Computed values

Crystal  Space group  Theory  g(E_F) [per eV per atom]
Co7P4  P-6m2  r2SCAN  0.37
tetragonal Ga6Al  P4/nbm  r2SCAN  0.41
tetragonal Sr2RhPt3Sb4  P-4m2  r2SCAN  0.57
Ca2LaMg2  Cmcm  r2SCAN  0.78